Computed values

## TaPd5 in Cmmm, +1.6% biaxial strain in the (010) plane
PBEsol+DMFT results
Sommerfeld coefficient: 6.744 mJ/(mol K²)

## MnV2S6 in C2/m, no. 12
PBEsol+DMFT results
Sommerfeld coefficient: 28.782 mJ/(mol K²)

## ZrNbSn in I4/mmm, no. 139
PBEsol+DMFT results
Sommerfeld coefficient: 4.401 mJ/(mol K²)

## VW3 in Immm, no. 71
PBEsol+DMFT results
Sommerfeld coefficient: 4.108 mJ/(mol K²)

## LiRu2P in Cmcm, no. 63
PBEsol+DMFT results
Sommerfeld coefficient: 4.160 mJ/(mol K²)

## Co5PtNi2 in I4/mmm
PBEsol+DMFT results
Sommerfeld coefficient: 134.80 mJ/(mol K²)

## Pt4NiGa in Cmmm, (100) surface, 7.8 Å film
PBEsol+DMFT results
Sommerfeld coefficient: 25.344 mJ/(mol K²)

## L10 VIr in P4/mmm, no. 123
PBEsol+DMFT results
Sommerfeld coefficient: 6.602 mJ/(mol K²)